Simulation summary

ScNbO4 (Pnc2), electrons
functional: HSE06 + SOC
max. power factor/τ (T = 300 K): 17 ×10¹⁰ W/(m K² s)
max. power factor/τ (T = 600 K): 32 ×10¹⁰ W/(m K² s)
max. power factor/τ (T = 900 K): 34 ×10¹⁰ W/(m K² s)

GeSb2Se4 (R-3m), electrons
functional: HSE06 + SOC
max. power factor/τ (T = 300 K): 11 ×10¹⁰ W/(m K² s)
max. power factor/τ (T = 600 K): 36 ×10¹⁰ W/(m K² s)

TaO5P (P4/n), holes
functional: HSE06 + SOC
max. power factor/τ (T = 300 K): 26 ×10¹⁰ W/(m K² s)
max. power factor/τ (T = 600 K): 49 ×10¹⁰ W/(m K² s)
max. power factor/τ (T = 900 K): 62 ×10¹⁰ W/(m K² s)

K2P2S6 (Immm), electrons
functional: r²SCAN + SOC
max. power factor/τ (T = 300 K): 12 ×10¹⁰ W/(m K² s)
max. power factor/τ (T = 600 K): 24 ×10¹⁰ W/(m K² s)
max. power factor/τ (T = 900 K): 30 ×10¹⁰ W/(m K² s)

Bi2Ba5OTe (P4/mmm), holes
functional: r²SCAN + SOC
remark: The undoped crystal's own electrons and holes change the coefficient by 10 μV/K or more up to 10¹⁸ per cm³ at 600 K and up to 10¹⁹ at 900 K, and the second set's often at heavier doping and lower temperature too. Those values hang on the gap, and on giving electrons and holes the same relaxation time. r2SCAN usually makes a gap too narrow
max. power factor/τ (T = 300 K): 3.4 ×10¹⁰ W/(m K² s)
max. power factor/τ (T = 600 K): 6.4 ×10¹⁰ W/(m K² s)
max. power factor/τ (T = 900 K): 8.8 ×10¹⁰ W/(m K² s)

CaP (P-62m), electrons
functional: r²SCAN + SOC
remark: The undoped crystal's own electrons and holes change the coefficient by 10 μV/K or more up to 10¹⁸ per cm³ at 600 K and up to 10¹⁹ at 900 K, and the second set's often at heavier doping and lower temperature too. Those values hang on the gap, and on giving electrons and holes the same relaxation time. r2SCAN usually makes a gap too narrow. HSE06 gives these bands a gap of 0.97 eV
max. power factor/τ (T = 300 K): 17 ×10¹⁰ W/(m K² s)
max. power factor/τ (T = 600 K): 61 ×10¹⁰ W/(m K² s)
max. power factor/τ (T = 900 K): 110 ×10¹⁰ W/(m K² s)

TaBa2N3 (C2/c), electrons
functional: r²SCAN + SOC
max. power factor/τ (T = 300 K): 5.6 ×10¹⁰ W/(m K² s)
max. power factor/τ (T = 600 K): 12 ×10¹⁰ W/(m K² s)
max. power factor/τ (T = 900 K): 23 ×10¹⁰ W/(m K² s)

BiPdNd (F-43m), holes
functional: HSE06
max. power factor/τ (T = 300 K): 7.2 ×10¹⁰ W/(m K² s)
max. power factor/τ (T = 600 K): 19 ×10¹⁰ W/(m K² s)
max. power factor/τ (T = 900 K): 32 ×10¹⁰ W/(m K² s)

TlIO3 (R3m), holes
functional: r²SCAN + SOC
maximum S²σ/τ at 300 K for abs(S) ≥ 100 μV/K: 5.1 ×10¹⁰ W/(m K² s)

Sc2VO4(AsO4) (I-4m2), electrons
functional: HSE06 + SOC
max. power factor/τ (T = 300 K): 5.2 ×10¹⁰ W/(m K² s)
max. power factor/τ (T = 600 K): 12 ×10¹⁰ W/(m K² s)
max. power factor/τ (T = 900 K): 18 ×10¹⁰ W/(m K² s)

Ba2CaIn2O6 (I4/mmm), electrons
functional: r²SCAN + SOC
max. power factor/τ (T = 300 K): 2.7 ×10¹⁰ W/(m K² s)
max. power factor/τ (T = 600 K): 7.9 ×10¹⁰ W/(m K² s)
max. power factor/τ (T = 900 K): 14 ×10¹⁰ W/(m K² s)

Rb6OBr4 (R-3c), holes
functional: r²SCAN + SOC
remark: The holes are so heavy that they may hop rather than move in bands, which the calculation assumes
max. power factor/τ (T = 300 K): 1.2 ×10¹⁰ W/(m K² s)
max. power factor/τ (T = 600 K): 0.70 ×10¹⁰ W/(m K² s)
max. power factor/τ (T = 900 K): 0.48 ×10¹⁰ W/(m K² s)

In3Ru (P42/mnm), holes
functional: HSE06 + SOC
max. power factor/τ (T = 300 K): 9.9 ×10¹⁰ W/(m K² s)
max. power factor/τ (T = 600 K): 31 ×10¹⁰ W/(m K² s)
max. power factor/τ (T = 900 K): 51 ×10¹⁰ W/(m K² s)

MgNa3HP2O8 (P-1), electrons
functional: r²SCAN + SOC
max. power factor/τ (T = 300 K): 2.9 ×10¹⁰ W/(m K² s)
max. power factor/τ (T = 600 K): 8.2 ×10¹⁰ W/(m K² s)
max. power factor/τ (T = 900 K): 15 ×10¹⁰ W/(m K² s)

AlLuO3 perovskite, electrons
functional: HSE06 + SOC
maximum S²σ/τ at 300 K for abs(S) ≥ 100 μV/K: 2.7 ×10¹⁰ W/(m K² s)

Tb2O2S (P-3m1), electrons
functional: HSE06
maximum S²σ/τ at 600 K for abs(S) ≥ 100 μV/K: 20 ×10¹⁰ W/(m K² s)